Computed values

Crystal & Symmetry & Theory & Result \\
\hline
Cd4HgTe6Zn & P3m1 & DFT (LDA) & volume per atom 32.4 Å3/atom \\
Pd2Pt4Rh3 & C2/m & DFT (r2SCAN) & net magnetization 0.61 μB/atom \\
CeCl8Co2Rb & R-3 & r2SCAN+U+rVV10 & modulus of the cobalt nuclear quadrupole coupling e²Qq/h 7.12 MHz; position of the highest-frequency peak in the cobalt NQR spectrum 1.52 MHz \\
La5SiZn2 & I4/mcm & DFT (r2SCAN) & volume per atom 28.5 Å3/atom \\